DFT results

Crystal & Space group & System & Method & Remark & Result \\
\hline
CsRhPbH6 & P3m1 & - & HSE06 & - & calculated electronic band gap 2.78 eV \\
CsK2TlCl4 & P2/m & - & PBEsol & - & formation energy per atom -1.74 eV/atom \\
ZrV$_6$P$_4$ & P-6m2, no. 187 & - & r²SCAN & - & total magnetic moment per atom 0.21 Bohr magnetons per atom \\
Ag$_2$P$_2$O$_5$F$_2$ & C2/c, no. 15 & - & r2SCAN+rVV10 & - & electron DOS mass m$_{de}$ 0.49 m_0; conduction-band effective DOS at room temperature 8.7e+18 cm^-3; energy separation between the two lowest conduction bands 3.02 eV; effective mass of a hole (m*$_h$) 5.4 m_0; hole DOS effective mass 7.2 m_0; N$_v$ at room temperature 4.8e+20 cm^-3 \\
CaSnO$_3$(101) surface & Imma, no. 74 & outermost layer Ca, subsurface 2 O, from the bulk band edges & r²SCAN & - & surface electron affinity χ 2.10 eV \\
RuAl (111) [Pm-3m]/SrCu$_2$O$_2$ (100) [I4$_1$/amd] & - & - & r2SCAN+rVV10 & this method failed a lab check: work of separation & work of separation 2.39 J m-2 \\
KTlGeSe$_3$ & C2/m, no. 12 & - & HSE06 & - & calculated direct band gap 2.17 eV; calculated energy gap including spin-orbit interaction 1.84 eV; calculated direct band gap with SOC 2.13 eV \\
CuCl$_3$ & C2/m, no. 12 & under uniaxial strain of -3.6% in the [001] direction & PBEsol+SOC & - & maximum site-projected spin moment 0.655 μB; magnitude of the largest atomic orbital magnetic moment 0.051 μB \\
P$_2$TeS$_6$ & R3, no. 146 & - & r2SCAN+rVV10 and r2SCAN & - & highest thickness-shear piezoelectric coupling K² 26.1 %; maximum effective transverse piezoelectric coefficient e$_{31}$,f 1.57 C/m2; maximum piezoelectric energy-harvesting figure of merit (FOM) 8.4 GPa \\
Ba$_2$SrBN$_3$ & P4/mmm, no. 123 & conduction-band electrons & HSE06 + spin-orbit coupling & - & thermopower at room temperature for a doping level of 1e+18 cm⁻³ -410 uV/K; thermopower at room temperature for a doping level of 1e+19 cm⁻³ -219 uV/K; thermopower at room temperature for a doping level of 1e+20 cm⁻³ -72 uV/K; thermopower at room temperature for a doping level of 1e+21 cm⁻³ -45 uV/K \\
BeZnS$_2$(010) surface & Pmn2$_1$, no. 31 & slab thickness = 14.5 Å & WC & - & surface electron affinity χ 3.18 eV \\
Tl$_2$RhF$_5$ & C2/c, no. 15 & - & r²SCAN & - & V/N 17.0 Å3/atom \\